r2SCAN predicts that the V_C–Cl_C complex in 4H-SiC (remark: Cl_C–v_C(+1) has rearranged away from the named sites; Cl_C–v_C(0) has rearranged away from the named sites) has a transition level above valence band (+1/0) of 2.11 eV.
r2SCAN with HSE06 band edges gives the K_Ba defect in Ba3Sc4O9 (R-3m) (site 6c at 0 0 0.42) (remark: further charges may be stable) a transition level above valence band (0/-1) of 0.58 eV and a transition level below conduction band (0/-1) of 4.38 eV.
HSE06 predicts that the K_Cs defect in CsOH·3H2O (P2_1/c) has a transition level above valence band (+1/0) of 0.69 eV and a transition level below conduction band (+1/0) of 5.82 eV.
r2SCAN gives the Li_Ga–B_Ga complex in wurtzite GaN (remark: the host may rearrange around B_Ga–Li_Ga(+1)) a transition level above valence band (+1/0) of -0.12 eV.
r2SCAN with HSE06 band edges predicts that the Be_Sn defect in chalcopyrite BeSnAs2 (remark: further charges may be stable) has a transition level above valence band (0/-1) of 0.03 eV, a transition level below conduction band (0/-1) of 1.31 eV, a transition level above valence band (-1/-2) of 0.12 eV and a transition level below conduction band (-1/-2) of 1.21 eV.
r2SCAN+rVV10 with HSE06 band edges predicts that Sm on Ba's site in Ba4TiSb4 (P42/nmc) (remark: 4f levels left out) has a transition level above valence band (+1/0) of 0.80 eV and a transition level below conduction band (+1/0) of 0.29 eV.
HSE06 gives the V_O defect in KPO3 (P2_1/c) (site 4e at 0.27 0.55 0.03) (remark: further charges may be stable) a transition level above valence band (+2/0) of 2.88 eV and a transition level below conduction band (+2/0) of 4.16 eV.
r2SCAN with HSE06 band edges gives the F_O defect in alpha-PbO2-type TiO2 (remark: further charges may be stable) a transition level above valence band (+1/0) of 3.77 eV and a transition level below conduction band (+1/0) of 0.42 eV.
r2SCAN with HSE06 band edges gives the O_i defect in Zr3TiO8 (I-42m) (remark: further charges may be stable) a transition level above valence band (0/-2) of 2.43 eV and a transition level below conduction band (0/-2) of 2.70 eV.
HSE06 gives the Se_P defect in BaGe2P2 (P4_2mc) a transition level above valence band (+1/0) of 1.24 eV and a transition level below conduction band (+1/0) of 0.01 eV.
r2SCAN with HSE06 band edges predicts that the F_O defect in HfGeO4 (I4_1/a) has a transition level above valence band (+1/-1) of 4.62 eV and a transition level below conduction band (+1/-1) of 1.59 eV.
r2SCAN with HSE06 band edges gives the H_i defect in cubic ZrOS a transition level above valence band (+1/-1) of 2.76 eV and a transition level below conduction band (+1/-1) of 0.78 eV.
HSE06 predicts that interstitial Mo in Y2MoO3(SeO3)3 (P-1) has a transition level above valence band (+2/+1) of 2.36 eV, a transition level below conduction band (+2/+1) of 1.83 eV, a transition level above valence band (+1/-1) of 3.34 eV and a transition level below conduction band (+1/-1) of 0.84 eV.
r2SCAN with HSE06 band edges predicts that the Li_Ca defect in Ca4Ta2O9 (P2_1/c) (site 4e at 0.38 0.02 0.07) (remark: further charges may be stable) has a transition level above valence band (0/-1) of 1.26 eV and a transition level below conduction band (0/-1) of 4.32 eV.
r2SCAN+rVV10 with HSE06 band edges predicts that the V_W defect in W3MoS8 (P-6m2) (site 1a at 0 0 0) has a transition level above valence band (0/-1) of 0.39 eV, a transition level below conduction band (0/-1) of 0.92 eV, a transition level above valence band (-1/-2) of 0.68 eV and a transition level below conduction band (-1/-2) of 0.63 eV.
HSE06 predicts that the Mg_i defect in alpha-Mg2GeO4 (remark: further charges may be stable) has a transition level above valence band (+2/0) of 4.52 eV and a transition level below conduction band (+2/0) of 0.95 eV.
HSE06 predicts that V on In's site in BiInO3 (Pna21) has a transition level above valence band (+2/+1) of 1.40 eV, a transition level below conduction band (+2/+1) of 2.78 eV, a transition level above valence band (+1/0) of 2.14 eV, a transition level below conduction band (+1/0) of 2.04 eV, a transition level above valence band (0/-1) of 3.09 eV and a transition level below conduction band (0/-1) of 1.09 eV.
r2SCAN+rVV10 with HSE06 band edges predicts that the F_O defect in BiO(IO3) (Pca2_1) (site 4a at 0.24 0.0 0.74) has a transition level above valence band (+1/-1) of 2.66 eV and a transition level below conduction band (+1/-1) of 0.88 eV.
HSE06 gives the Cl_S defect in Ta2Sb2S7 (Imm2) (site 4d at 0 0.39 0.58) (remark: further charges may be stable) a transition level above valence band (+1/0) of 0.64 eV and a transition level below conduction band (+1/0) of 0.01 eV.
HSE06 predicts that P on Al's site in zinc-blende AlP (F-43m) has a transition level above valence band (+2/+1) of 1.27 eV, a transition level below conduction band (+2/+1) of 1.02 eV, a transition level above valence band (+1/0) of 1.67 eV, a transition level below conduction band (+1/0) of 0.62 eV, a transition level above valence band (0/-1) of 2.29 eV and a transition level below conduction band (0/-1) of 0.00 eV.
r2SCAN predicts that the Na_Zn–Na_Zn complex in B4 ZnO has a transition level above valence band (-1/-2) of 0.47 eV.
HSE06 gives electrons trapped by the film itself in amorphous Al2O3 (mean over sites) (remark: this method failed its lab check; a learned potential made the glass; often metastable) a transition level above valence band (0/-1) of 5.77 eV and a transition level below conduction band (0/-1) of -0.30 eV.
HSE06 predicts that Mg on Cd's site in Mg2HgCdS4 (I-42m) has a transition level above valence band (+2/0) of 0.16 eV and a transition level below conduction band (+2/0) of 2.42 eV.
HSE06 gives the W_Ta defect in Sr2NdTaO6 (P2_1/c) (remark: 4f levels left out) a transition level above valence band (+1/0) of 3.87 eV, a transition level below conduction band (+1/0) of 1.41 eV, a transition level above valence band (0/-1) of 4.35 eV, a transition level below conduction band (0/-1) of 0.93 eV, a transition level above valence band (-1/-2) of 4.96 eV and a transition level below conduction band (-1/-2) of 0.31 eV.
r2SCAN with HSE06 band edges predicts that interstitial H in orthorhombic ZnSiN2 (Pna21) has a transition level above valence band (+1/-1) of 3.49 eV and a transition level below conduction band (+1/-1) of 1.36 eV.
r2SCAN with HSE06 band edges predicts that the V_O defect in CaSe2O5 (Pbca) (site 8c at 0.24 0.13 0.77) (remark: further charges may be stable) has a transition level above valence band (+2/+1) of 1.25 eV, a transition level below conduction band (+2/+1) of 3.65 eV, a transition level above valence band (+1/0) of 1.50 eV and a transition level below conduction band (+1/0) of 3.40 eV.
r2SCAN+rVV10 with HSE06 band edges gives the Sr_K defect in K2TeI6 (P2_1/c) (remark: further charges may be stable) a transition level above valence band (+1/0) of 1.39 eV and a transition level below conduction band (+1/0) of 0.78 eV.
HSE06 predicts that H vacancy in cotunnite-type CaH2 (Pnma) (site 4c at 0.36 0.25 0.43) (remark: further charges may be stable) has a transition level above valence band (+1/0) of 2.84 eV, a transition level below conduction band (+1/0) of 1.22 eV, a transition level above valence band (0/-1) of 4.00 eV and a transition level below conduction band (0/-1) of 0.05 eV.
DD-RSH-CAM gives the Ga_Sc defect in brownmillerite Sr2ScGaO5 a transition level above valence band (+2/+1) of 0.94 eV, a transition level below conduction band (+2/+1) of 5.06 eV, a transition level above valence band (+1/0) of 1.24 eV and a transition level below conduction band (+1/0) of 4.76 eV.
r2SCAN with HSE06 band edges predicts that interstitial S in YCuS2 (Pnma) (remark: further charges may be stable) has a transition level above valence band (0/-2) of 1.76 eV and a transition level below conduction band (0/-2) of 0.91 eV.
DD-RSH-CAM predicts that the V_F defect in BaZnGaF7 (P2_1/c) (site 4e at 0.02 0.52 0.73) (remark: further charges may be stable) has a transition level above valence band (+1/-1) of 8.69 eV and a transition level below conduction band (+1/-1) of 2.90 eV.
DD-RSH-CAM gives the Ni_Al defect in wurtzite AlN (P6_3mc) a transition level above valence band (+1/0) of 0.52 eV, a transition level below conduction band (+1/0) of 5.95 eV, a transition level above valence band (0/-1) of 2.22 eV and a transition level below conduction band (0/-1) of 4.25 eV.